GaNb$_{3}$N$_{6}$ in Cmc2$_{1}$ by r2SCAN -> E$_{f}$ -0.86 eV/atom
C$_{3}$H$_{6}$N$_{6}$O$_{5}$ in P2$_{1}$/c by rVV10 -> lowest zone-center optical phonon frequency (negative if imaginary) 35.58 cm⁻¹
V$_{6}$Cr$_{2}$Ga in C2/m by r2SCAN -> V$_{zz}$ at the Cr nucleus 3.29 ×10²¹ V/m², electric field gradient asymmetry η at the chromium nucleus 0.86, Cr NQCC (absolute value) 11.9 MHz, highest-frequency Cr NQR line 6.65 MHz, V$_{zz}$ at the Ga nucleus 1.76 ×10²¹ V/m², electric field gradient asymmetry η at the gallium nucleus 0.27
Cu$_{3}$NbS$_{4}$(110) (P$\bar{4}$3m) with a TiPtSn(110) (F$\bar{4}$3m) overlayer by r²SCAN+rVV10 -> work of separation per unit area 1.58 J m-2, d$_{min}$ (film–substrate) 2.26 Å, interface dipole Δ -1.45 eV
Pd$_{2}$AuSn$_{2}$ in P3m1 by r²SCAN-L -> calculated bandgap 0.00 eV
VPd$_{2}$Ag in Fmmm by PBEsol+DMFT -> largest lasting magnetic moment of any d shell in the paramagnetic regime 1.997 μB, instantaneous d-shell moment (maximum over sites) 2.626 μB, quasiparticle mass enhancement factor m*/m$_{b}$ 3.183
C$_{17}$H$_{17}$BrClNO$_{3}$ in P$\bar{1}$ by r²SCAN+rVV10 shifted to the HSE06 gap -> zero-frequency electronic refractive index 1.75, high-frequency dielectric constant 3.07, n at 589 nm 1.79, zero-frequency electronic birefringence Δn(0) 0.050, birefringence at a wavelength of 589 nm 0.052, ν$_{d}$ 24
BaPbMnSe$_{3}$ in Cmcm by r²SCAN+rVV10 -> per-atom electron population of the occupied Ba(5p) states 6.0, mean energy of the filled barium 5p states measured from the valence band edge -13.03 eV, per-atom electron population of the occupied Pb(6s) states 2.0, mean energy of the filled lead 6s states measured from the valence band edge -7.02 eV, per-atom electron population of the occupied Pb(6p) states 1.7, per-atom electron population of the occupied Mn(3d) states 5.4
K$_{2}$CrH$_{5}$ in P4/mmm by HSE06 -> maximum site-projected spin moment 2.412 μB
LaAlSe$_{2}$ in P2$_{1}$ by PBE0 -> lowest zone-center optical phonon frequency (negative if imaginary) 78.50 cm⁻¹
Lu$_{4}$Zr$_{3}$O$_{12}$ in P1 by r2SCAN -> mean static relative permittivity ε$_{s}$ 22.1, mean polar phonon frequency 70 meV, mean phonon energy 42 meV
Na$_{4}$CdU$_{3}$N$_{8}$ in R$\bar{3}$m, In$_\text{Cd}$ by r²SCAN with HSE06 band edges (remark: further charges may be stable) -> unpaired electron number in the q = +1 state 0.00, unpaired electron number in the q = 0 state 1
Ag$_{2}$Ga in Cmcm by r2SCAN -> E$_{f}$ 0.01 eV/atom
Nb2FeIr5 in Amm2 by r2SCAN -> N(E$_{F}$) with SOC 0.58 per eV per atom, atomization energy per atom with SOC 6.70 eV/atom
B2 CoAl in Pm-3m by r2SCAN (remark: without LO-TO splitting) -> highest Γ-point phonon frequency 348 cm⁻¹
C2H9AgN2O2 in P21/c by r²SCAN+rVV10 -> V$_{zz}$ at the Ag nucleus -25.3 ×10²¹ V/m², electric field gradient asymmetry η at the silver nucleus 0.01
BaZnGa$_{3}$ in I4mm by r2SCAN -> N_5d(E$_{F}$) of Ba in states/(eV·Ba atom) 0.43, N_3d(E$_{F}$) of Zn in states/(eV·Zn atom) 0.013, N_4s(E$_{F}$) of Ga in states/(eV·Ga atom) 0.062, N_4p(E$_{F}$) of Ga in states/(eV·Ga atom) 0.38
LaCdSnH in P4/nmm by r2SCAN -> N(E$_{F}$) with SOC 0.07 per eV per atom
VCr3Rh12 in P4/mmm by r2SCAN -> magnetic moment 0.00 μ_B/atom
Sr2PtZn6 in P-3m1 by r2SCAN -> average volume per atom 19.6 Å³/atom
Sn$_{2}$Sb in R$\bar{3}$m by r²SCAN+rVV10 -> incompressibility 40 GPa
SbAsTe$_{3}$ in C2/m, p-type transport by r²SCAN with spin–orbit coupling (remark: The undoped crystal's own electrons and holes change the coefficient by 10 μV/K or more up to 10¹⁸ per cm³ at 300 K, up to 10¹⁹ at 600 K and up to 10²⁰ at 900 K, and the second set's often at heavier doping and lower temperature too. Those values, of which some even have their sign reversed, hang on the gap, and on giving electrons and holes the same relaxation time. r2SCAN usually makes a gap too narrow. HSE06 gives these bands a gap of 0.35 eV) -> largest ratio of power factor to scattering time at 300 K with a thermopower of at least 100 μV/K in magnitude 7.7 ×10¹⁰ W/(m K² s)
Ti5MoCo4 in P4/mmm, -0.75% biaxial strain in the (110) plane by LDA -> density of electronic states g(E) within roughly 0.2 eV on either side of the Fermi level 1.011 states/eV per atom
MgRhPdGe in F-43m by r2SCAN -> N_4d(E$_{F}$) of Rh in states/(eV·Rh atom) 1.09, N_4d(E$_{F}$) of Pd in states/(eV·Pd atom) 0.43, N_4s(E$_{F}$) of Ge in states/(eV·Ge atom) 0.089, N_4p(E$_{F}$) of Ge in states/(eV·Ge atom) 0.63